formula	space group	theory	result
Zr2Cu4Zn5	Fmmm, orthorhombic	r²SCAN	volume 15.2 Å³/atom
Bi2Te3-type diindium tritelluride	R-3m, rhombohedral	r2SCAN+rVV10	bulk modulus 35 GPa
Sb10Te3	R-3m, rhombohedral	r2SCAN+D4	density 6.46 g/cm³; states at Fermi level 0.07 per eV per atom
CoIr	Pmma	r²SCAN	bulk modulus 274 GPa